NbGa3 in I4/mmm
functional: PET-OMat-S (machine-learned potential)
lowest optical-branch frequency at the BZ center (negative for an imaginary mode): 91.78 1/cm